crystal; space group; system; functional; result
LaAg2Al; Pnma; -; r2SCAN; "principal EFG component V_zz at the La site -7.51 ×10²¹ V/m²; asymmetry parameter of the electric field gradient at La 0.42; La quadrupolar coupling constant C_Q (absolute value) 37.4 MHz; position of the highest-frequency peak in the lanthanum NQR spectrum 7.87 MHz; principal EFG component V_zz at the Ag site 8.27 ×10²¹ V/m²; asymmetry parameter of the electric field gradient at Ag 0.98"
YTaCo4B4; P4/mmm, no. 123; -; Eliashberg theory (on r²SCAN's linear response, with PBEsol's spin-orbit correction); "linear specific heat coefficient γ_el (r2SCAN, incl. any SOC correction) 14.81 mJ/(mol K²); superconducting transition temperature from anisotropic Eliashberg theory in r2SCAN, including any correction for spin-orbit coupling 0.2 K; EPC constant λ (r2SCAN, SOC-corrected where applicable) 0.36; T_c from the isotropic Eliashberg equations using r2SCAN with any SOC correction applied 0.1 K; clean-limit λ_L (r2SCAN, SOC-corrected where applicable) 60 nm; intrinsic coherence length ξ_0 (r²SCAN, SOC-corrected where applicable) 2454 nm"
Rb2(OH)Br; P21/m, no. 11; F_O, optimal growth conditions for forming the defect; r²SCAN+rVV10 with HSE06 band edges; "formation energy (charge 0, Fermi level at VBM) 3.15 eV; formation energy (charge -1, Fermi level at VBM) 6.64 eV"
Y2Ti4O11; C2/c, no. 15; -; r2SCAN; "E_hull 3 meV atom⁻¹; cohesive energy 6.96 eV/atom; theoretical density 4.57 g cm⁻³"
GaVO4(010) surface; Cmcm, no. 63; terminated by a half-occupied layer of Ga over 2 O, from the bulk band edges; r2SCAN; conduction band minimum below the vacuum level 5.2 eV
C32H22Br2O2; P-1, no. 2; pressurized to 2 GPa; HISS; computed energy band gap 4.0 eV
RbNaS2; P-62m, no. 189; -; G0W0@HSE06; "min. E_g^dir (G0W0, HSE06 start) 4.20 eV; E_g^dir − E_g (HSE06+G0W0) 0.27 eV"
Ba2Au2BiSb; P-6m2, no. 187; -; r²SCAN+rVV10; "barium 5p occupation number per atom 6.0; centre of gravity of the occupied Ba 5p states with respect to the Fermi energy -14.19 eV; gold 5d occupation number per atom 9.8; centre of gravity of the occupied Au 5d states with respect to the Fermi energy -4.91 eV; bismuth 6s occupation number per atom 1.8; centre of gravity of the occupied Bi 6s states with respect to the Fermi energy -11.32 eV"